Task: estimate the r2SCAN with HSE06's shift result for a-Si0.86Y0.14O0.397N1.022 (remark: a learned potential made the glass).
Answer: calculated optical gap E_opt from Tauc extrapolation 4.576 eV and index of refraction at 633 nm 1.960

Q: What does r2SCAN with HSE06's shift give for a-Al0.52Hf0.32Si0.16O1.491N0.166 (remark: a learned potential made the glass)?
A: The calculated optical gap E_opt from Tauc extrapolation is 5.018 eV and the index of refraction at 633 nm is 1.859.

Q: What does r2SCAN with HSE06's shift give for amorphous Y36Zr35La29 oxynitride with 31% N (remark: a learned potential made the glass)?
A: The calculated optical gap E_opt from Tauc extrapolation is 3.415 eV and the index of refraction at 633 nm is 2.299.

Q: What does r2SCAN with HSE06's shift give for a-Hf0.59Zr0.41O1.021N0.653 (remark: a learned potential made the glass)?
A: The calculated optical gap E_opt from Tauc extrapolation is 3.335 eV and the index of refraction at 633 nm is 2.440.

Task: estimate the r2SCAN with HSE06's shift result for amorphous 72.4SiO2-19.5MgO-4.3B2O3-3.8Al2O3 (mol%) (remark: a learned potential made the glass).
Answer: calculated optical gap E_opt from Tauc extrapolation 6.689 eV and index of refraction at 633 nm 1.510

Task: estimate the r2SCAN with HSE06's shift result for amorphous 43.9Al2O3-34.5TiO2-21.6HfO2 (mol%) (remark: a learned potential made the glass).
Answer: calculated optical gap E_opt from Tauc extrapolation 4.418 eV and index of refraction at 633 nm 1.968

Q: What does r2SCAN with HSE06's shift give for amorphous 80SnO2-14ZrO2-6GeO2 (mol%) (remark: a learned potential made the glass)?
A: The calculated optical gap E_opt from Tauc extrapolation is 2.62 eV and the index of refraction at 633 nm is 2.092.